r²SCAN gives a complex of an Al dopant on a Hf site and a Ta dopant on a Hf site (Al_Hf–Ta_Hf) in m-hafnium oxide a binding energy (positive if they attract) (Al_Hf(0) + Ta_Hf(+1) → Al_Hf–Ta_Hf(+1)) of 0.20 eV, a binding energy (positive if they attract) (Al_Hf(-1) + Ta_Hf(+1) → Al_Hf–Ta_Hf(0)) of 0.40 eV, a binding energy (positive if they attract) (Al_Hf(-1) + Ta_Hf(0) → Al_Hf–Ta_Hf(-1)) of 0.14 eV and a binding energy (positive if they attract) (Al_Hf(-1) + Ta_Hf(-1) → Al_Hf–Ta_Hf(-2)) of -0.07 eV.

PET-MAD-S 1.6 (machine-learned potential) predicts that CaLaIr (space group P3m1, No. 156) has a volume of 33 Å³ per atom.

r2SCAN shifted to the HSE06 gap predicts that Na3Li3MgCl8 (space group R-3m, No. 166) has a refractive index at long wavelengths of 1.64, an electronic permittivity of 2.69, a refractive index at 589 nm of 1.66, a birefringence at long wavelengths of 0.000, a birefringence at 589 nm of 0.000 and a Abbe number of 51.

r²SCAN predicts that ordered In0.5Ga0.5S (space group Pmn2_1, No. 31) (-2.4% uniaxial strain along [010]) (remark: without LO-TO splitting) has a top optical phonon of 379 cm⁻¹.

r2SCAN with HSE06 band edges gives N on Se's site in Ag2CdSiSe2S2 (space group C2) (remark: further charges may be stable) a unpaired electrons (charge 0) of 1 and a unpaired electrons (charge -1) of 0.00.

r2SCAN+rVV10 gives La4CBiSb (space group Cmcm, No. 63) a field gradient Vzz (Sb) of -6.06 ×10²¹ V/m², a field gradient's asymmetry (Sb) of 0.67, a quadrupole coupling size (Sb) of 79.5 MHz and a highest NQR line (Sb) of 22.2 MHz.

r²SCAN predicts that K2NaAsO4 (space group P2_1/m, No. 11) has an electron density of states mass of 0.48 m_e, an effective density of conduction states at 300 K of 8.2e+18 per cm³, a distance to the next conduction band of 1.89 eV, a hole mass of 5.5 m_e, a hole density of states mass of 10 m_e and an effective density of valence states at 300 K of 8e+20 per cm³.

MACE-MPA-0 (machine-learned potential) gives Sn substituting for Al in Hf2PdAl3 (space group P63/mmc) (1 in 18) a substitution energy of 0.8 eV.